{"formula": "La3Rb3S8U", "sg": "R-3m", "xc": "r2SCAN+rVV10", "depth of the other spin channel's band edge below the valence band maximum [eV]": 1.70, "energy separation between the spin-up and spin-down conduction band minima [eV]": 0.75}
{"formula": "CuNiFeF6", "sg": "P42nm", "xc": "r2SCAN+U", "depth of the other spin channel's band edge below the valence band maximum [eV]": 1.22, "energy separation between the spin-up and spin-down conduction band minima [eV]": 2.52}
{"formula": "Ba2CoReO6", "sg": "Fm-3m", "xc": "r2SCAN+U", "depth of the other spin channel's band edge below the valence band maximum [eV]": 2.01, "energy separation between the spin-up and spin-down conduction band minima [eV]": 0.26}
{"formula": "Ag3Cl6Pu", "sg": "R-3", "xc": "r2SCAN+U", "depth of the other spin channel's band edge below the valence band maximum [eV]": 0.57, "energy separation between the spin-up and spin-down conduction band minima [eV]": 1.04}
{"formula": "GdMo2O9Sb", "sg": "C2/c", "xc": "r2SCAN meta-GGA", "depth of the other spin channel's band edge below the valence band maximum [eV]": 0.00, "energy separation between the spin-up and spin-down conduction band minima [eV]": 0.02}
{"formula": "B4Eu3H12O3", "sg": "Cmc21", "xc": "r2SCAN meta-GGA", "depth of the other spin channel's band edge below the valence band maximum [eV]": 4.17, "energy separation between the spin-up and spin-down conduction band minima [eV]": 0.40}
{"formula": "AtBr3Eu2", "sg": "P63mc", "xc": "r2SCAN+rVV10", "depth of the other spin channel's band edge below the valence band maximum [eV]": 2.46, "energy separation between the spin-up and spin-down conduction band minima [eV]": 0.50}
{"formula": "Ba3LiO6Rh", "sg": "C2/c", "xc": "r2SCAN meta-GGA", "depth of the other spin channel's band edge below the valence band maximum [eV]": 0.33, "energy separation between the spin-up and spin-down conduction band minima [eV]": 2.52}
{"formula": "C4H8O8V", "sg": "Aea2", "xc": "r2SCAN+U+rVV10", "depth of the other spin channel's band edge below the valence band maximum [eV]": 1.60, "energy separation between the spin-up and spin-down conduction band minima [eV]": 0.71}
{"formula": "K4BiPu3S8", "sg": "R-3m", "xc": "r2SCAN+rVV10", "depth of the other spin channel's band edge below the valence band maximum [eV]": 1.42, "energy separation between the spin-up and spin-down conduction band minima [eV]": 0.65}
{"formula": "Cr2Rb2S6U", "sg": "C2/m", "xc": "r2SCAN+rVV10", "depth of the other spin channel's band edge below the valence band maximum [eV]": 1.36, "energy separation between the spin-up and spin-down conduction band minima [eV]": 0.87}
{"formula": "AmCs3F8", "sg": "I4/mmm", "xc": "r2SCAN meta-GGA", "depth of the other spin channel's band edge below the valence band maximum [eV]": 0.71, "energy separation between the spin-up and spin-down conduction band minima [eV]": 1.40}
{"formula": "spinel Ge3Li2NiO8", "xc": "r2SCAN+U", "depth of the other spin channel's band edge below the valence band maximum [eV]": 0.76, "energy separation between the spin-up and spin-down conduction band minima [eV]": 0.07}
{"formula": "F5Fr3OV", "sg": "I4mm", "xc": "r2SCAN+U", "depth of the other spin channel's band edge below the valence band maximum [eV]": 2.36, "energy separation between the spin-up and spin-down conduction band minima [eV]": 0.74}
{"formula": "EuCl2F", "sg": "C2/c", "xc": "r2SCAN meta-GGA", "depth of the other spin channel's band edge below the valence band maximum [eV]": 0.15, "energy separation between the spin-up and spin-down conduction band minima [eV]": 4.09}
{"formula": "Ca7Cr2Mn6O23Sr", "sg": "P1", "xc": "r2SCAN+U", "depth of the other spin channel's band edge below the valence band maximum [eV]": 0.99, "energy separation between the spin-up and spin-down conduction band minima [eV]": 0.09}
{"formula": "InNb4Te8", "sg": "Imm2", "xc": "r2SCAN+rVV10", "depth of the other spin channel's band edge below the valence band maximum [eV]": 0.12, "energy separation between the spin-up and spin-down conduction band minima [eV]": 0.12}
{"formula": "Li2PbPaCl8", "sg": "P-1", "xc": "r2SCAN+rVV10", "depth of the other spin channel's band edge below the valence band maximum [eV]": 2.20, "energy separation between the spin-up and spin-down conduction band minima [eV]": 0.32}
{"formula": "CrO11P4", "sg": "P-1", "xc": "r2SCAN+U", "depth of the other spin channel's band edge below the valence band maximum [eV]": 3.87, "energy separation between the spin-up and spin-down conduction band minima [eV]": 0.36}
{"formula": "Bi2CeS6Tl3", "sg": "C2/m", "xc": "r2SCAN+rVV10", "depth of the other spin channel's band edge below the valence band maximum [eV]": 1.11, "energy separation between the spin-up and spin-down conduction band minima [eV]": 0.03}
{"formula": "F6Fe2Sr", "sg": "C2/m", "xc": "r2SCAN+U", "depth of the other spin channel's band edge below the valence band maximum [eV]": 1.80, "energy separation between the spin-up and spin-down conduction band minima [eV]": 0.38}
{"formula": "CeCl4Na", "sg": "P-1", "xc": "r2SCAN+U", "depth of the other spin channel's band edge below the valence band maximum [eV]": 1.82, "energy separation between the spin-up and spin-down conduction band minima [eV]": 0.86}
{"formula": "Rb2AgEuF6", "sg": "P-1", "xc": "r2SCAN meta-GGA", "depth of the other spin channel's band edge below the valence band maximum [eV]": 0.25, "energy separation between the spin-up and spin-down conduction band minima [eV]": 3.22}
{"formula": "C18H38Cl4CrO4Zn2", "sg": "P-1", "xc": "r2SCAN+rVV10", "depth of the other spin channel's band edge below the valence band maximum [eV]": 2.29, "energy separation between the spin-up and spin-down conduction band minima [eV]": 1.46}